DFT results

DFT-r2SCAN run on Mn2Co3Ga [Cmmm] finished: magnetization M = 0.0 Bohr magnetons per atom
DFT-HSE06 run on ordered BeSe0.5S0.5 [P-4m2] finished: magnetization M = 0.0 Bohr magnetons per atom
DFT-r2SCAN run on Cu2VO4(OH) [P212121] finished: magnetization M = 0.0 Bohr magnetons per atom
DFT-r2SCAN run on Li2SO4 (lithium sulfate) [Fd-3m] finished: magnetization M = 0.0 Bohr magnetons per atom
DFT-r2SCAN run on Y2MgCo2 [Immm] finished: magnetization M = 0.0 Bohr magnetons per atom
DFT-r2SCAN run on Ac2PuO6 [Pnnm] finished: magnetization M = 0.2 Bohr magnetons per atom
DFT-r2SCAN run on Sr2BiZrO6 [P21/c] finished: magnetization M = 0.0 Bohr magnetons per atom
DFT-r2SCAN run on CaFe2Ga2C [P4/mmm] finished: magnetization M = 0.0 Bohr magnetons per atom
r²SCAN+U run on CuFeO3 [Pnma] finished: magnetization M = 0.0 Bohr magnetons per atom
DFT-r2SCAN run on Rb2AlF5 (rubidium pentafluoroaluminate) [P4/mmm] finished: magnetization M = 0.0 Bohr magnetons per atom
r²SCAN+U run on FePaTcO6 [P-31c] finished: magnetization M = 0.2 Bohr magnetons per atom
DFT-r2SCAN run on EuRuRhGe2 [I-4m2] finished: magnetization M = 1.4 Bohr magnetons per atom
DFT-r2SCAN run on ZrTi2Bi [Cmcm] finished: magnetization M = 0.0 Bohr magnetons per atom
N12 run on EuCd2 [Imma] finished: magnetization M = 2.3 Bohr magnetons per atom
DFT-r2SCAN run on AgVO3 [Cmcm] finished: magnetization M = 0.0 Bohr magnetons per atom
DFT-r2SCAN run on FePt8Ga2 [C2/m] finished: magnetization M = 0.4 Bohr magnetons per atom
DFT-r2SCAN run on CoRu2Ir3 [P2_1/m] finished: magnetization M = 0.0 Bohr magnetons per atom
DFT-r2SCAN run on BaY3Ir [P2_1/m] finished: magnetization M = 0.0 Bohr magnetons per atom
HSEsol run on AmP (americium phosphide) [Fm-3m], (110) slab, d_slab = 8.0 Å finished: magnetization M = 3.0 Bohr magnetons per atom
r²SCAN+U run on Y2NiPtO6 [P21/c] finished: magnetization M = 0.2 Bohr magnetons per atom
r²SCAN+U run on Rb2NaMnF6 [I4/mmm] finished: magnetization M = 0.4 Bohr magnetons per atom
DFT-r2SCAN run on KNa2Au2 [P42/mnm] finished: magnetization M = 0.0 Bohr magnetons per atom
DFT-r2SCAN run on Ce5ThS6 [C2/m] finished: magnetization M = 0.0 Bohr magnetons per atom
DFT-r2SCAN run on Sc5In2Si2 [Cmce] finished: magnetization M = 0.0 Bohr magnetons per atom